First-principles data

formula, theory, work of separation per unit area [J/m^2], shortest distance across the interface [Å], interface dipole barrier [eV]
P42/m PdS(110) on Fd-3m Si(110), r2SCAN+rVV10, 2.01, 2.15, 0.732
film of cubic indium antimonide (110) on monoclinic HgCdO2(100), r2SCAN+rVV10, 0.836, 2.20, 0.0673